Calculated properties

Formula	Symmetry	Functional	Volume of the conventional unit cell (32 atoms) [Å³]
Nb3Si	I-4, No. 82	DFT (r2SCAN)	545.3